At the PBEsol + SOC level, Hf4CN3 in Pm-3m, no. 221 shows a highest phonon energy of 79 meV.
According to r2SCAN, CrB-type tantalum monoboride has a highest phonon energy of 84 meV.
At the r2SCAN level, the yttrium aluminum silicide YAlSi in Cmcm, no. 63 shows a highest phonon energy of 43 meV.
At the PBEsol level, the dysprosium ruthenium boride DyRu4B4 in I4_1/acd, no. 142 shows a highest phonon energy of 98 meV.
According to r2SCAN, the lanthanum rhodium gallium germanide La2Rh4GaGe3 in P-4m2, no. 115 has a highest phonon energy of 30 meV.